{"compound": "NbGa3(101)", "space_group": "I4/mmm", "system": "Ga termination above Ga and Nb", "method": "r²SCAN", "work function [eV]": 4.25}
{"compound": "Ta7Fe6(01-15)", "space_group": "R-3m", "method": "r²SCAN", "work function [eV]": 4.06}